DFT results

Task: estimate the r²SCAN result for Ca2Al3Sn (Cm).
Answer: atomic volume 23.8 Å³/atom

Q: What does r²SCAN give for HfZr8 (I4/mmm)?
A: The number of interstitial electrons per formula unit is 0.02.

Q: What does GGA-PBEsol give for In2AsP (P4/mmm) (+0.75% shear strain between [001] and [110]) (remark: doubtful)?
A: The mean Fermi speed is 6.791 10⁵ m/s.

Task: estimate the r²SCAN+rVV10 result for C10H15Cl (P-1).
Answer: incompressibility 11 GPa

Q: What does r²SCAN give for amorphous Sn0.29Al0.27Si0.23In0.21O1.76 (remark: a learned potential made the glass)?
A: The static relative permittivity εr is 10.485.

Q: What does r²SCAN give for Sc8OsIn23 (P4/mmm)?
A: The formation energy per atom is -0.36 eV/atom.

Task: estimate the r²SCAN result for Y2AgGe3 (Fmmm).
Answer: free-carrier plasma frequency 2.77 eV, root mean square (RMS) electron velocity on the Fermi surface 4.93 ×10⁵ m/s, interconnect figure of merit ρλ 34.0 ×10⁻¹⁶ Ω m², smallest intraband plasma frequency 2.57 eV, plasma frequency along the direction where it is highest 3.09 eV and resistivity–mean free path product along the best axis 29.2 ×10⁻¹⁶ Ω m²

Q: What does r²SCAN give for MgIn2Sn (P4/mmm)?
A: The In 5s partial density of states at the Fermi level per eV per In atom is 0.17, the In 5p partial density of states at the Fermi level per eV per In atom is 0.29, the Sn 5s partial density of states at the Fermi level per eV per Sn atom is 0.090 and the Sn 5p partial density of states at the Fermi level per eV per Sn atom is 0.54.

Task: estimate the HSE06, on the structure from r²SCAN result for LiScO2 (I4_1/amd).
Answer: high-frequency dielectric constant (HSE06) 3.70

Q: What does r²SCAN give for ordered Cd0.2Zn0.8O (I-4m2)?
A: The percent a-axis strain at 1% volumetric strain is 0.36 and the Δc/c (%) per 1% ΔV/V is 0.28.

Q: What does Boltzmann transport at a constant relaxation time (r²SCAN's bands fitted to HSE06's, with spin-orbit coupling) give for Bi2Te2Se (R-3m) (temperature: 600, bands: hse06, doping: 19)?
A: The n-type Seebeck coefficient S (10¹⁹ cm⁻³, 600 K, CRTA) is -307 uV/K, the conductivity mass of electrons (n = 10¹⁹ cm⁻³, T = 600 K) is 0.22 m_0, the Nv*K* for 10¹⁹ electrons/cm³ at T = 600 K is 5.7, the peak thermoelectric power factor (PF) for electrons at 600 K with a constant relaxation time of 10 fs is 29.1 μW/(cm K²), the peak thermoelectric power factor (PF) for electrons along the most favorable axis at 600 K with a constant relaxation time of 10 fs is 38.4 μW/(cm K²) and the ratio of the maximum n-type power factor along the best axis to the worst-axis power factor at the same carrier concentration and 600 K is 3.8.

Q: What does HSE give for tetragonal zircon BiVO4 ((001)-plane biaxial strain: +1.5%)?
A: The calculated Eg^dir is 4.037 eV, the energy difference ΔE with respect to the unstrained lattice is 3.466 meV per atom and the direction-averaged in-plane stress σip (positive for tension) is 2.493 GPa.

Task: estimate the r²SCAN result for Y4S3O4 (Amm2) (at 3 GPa).
Answer: electron effective mass 0.37 m_0

Task: estimate the LDA result for KNaPH (P3m1).
Answer: electron effective mass 0.24 m_0

Measurements on Fe3O4 (Fd-3m) find a highest zone-centre phonon of 668 cm⁻¹ (inverse spinel, A1g Raman mode, Raman spectroscopy).
Q: What does BEEF-vdW give for inverse spinel Fe3O4 (remark: without LO-TO splitting)?
A: The highest Γ-point phonon frequency is 594 1/cm.

Task: estimate the r²SCAN result for Ta3Co5B2 (P4/mbm).
Answer: calculated bandgap energy 0.00 eV